Na₂RuNbO₆ [No. 14] by r²SCAN -> total spin moment 0.00 μB per formula unit